Computed values

With r²SCAN+U, we obtain for PaCr₂CdO₈ in I4̄m2 a magnetic moment of 3.0 μB per formula unit.
Calculations on Ir₂Sc₂La₃SrO₁₂ in P1 with r2SCAN meta-GGA (remark: the magnetic order is undecided) yield a magnetic moment of 1.0 μB per formula unit.
Calculations on Bi₂FeZr₆ in P6̄2m with r2SCAN meta-GGA yield a magnetic moment of 0.00 μB per formula unit.
Calculations on α-Sm₂S₃ in Pnma with DFT (PBE) (remark: 4f moments left out) yield a magnetic moment of 0.00 μB per formula unit.
Calculations on PbSe in Cmcm with DFT (PBE) yield a magnetic moment of 0.00 μB per formula unit.
With r²SCANh, we obtain for Sn₂SrBaS₄ in Pc a magnetic moment of 0.00 μB per formula unit.
With revPBE, we obtain for In₂FeLa in Cmmm (remark: another spin order may be lower) a magnetic moment of 2.45 μB per formula unit.
With r2SCAN meta-GGA, we obtain for Ga₃Ni₈Co in C2/m a magnetic moment of 4.01 μB per formula unit.
With r2SCAN meta-GGA, we obtain for PtNi₂Co₈ in C2/m (remark: another spin order may be lower) a magnetic moment of 16.68 μB per formula unit.
With r²SCAN+D4, we obtain for Bi₃As₅O₁₂ in P1 a magnetic moment of 0.00 μB per formula unit.
Calculations on Ti₄MnN₅ in I4/m with r2SCAN meta-GGA yield a magnetic moment of 0.00 μB per formula unit.
With r²SCAN+rVV10, we obtain for Be₂LiNaN₂ in C222₁ a magnetic moment of 0.00 μB per formula unit.